Simulation summary

Rb$_{2}$Pt$_{2}$Ge (I4/mmm, no. 139) by optB86b-vdW => net moment 0.00 μB/formula unit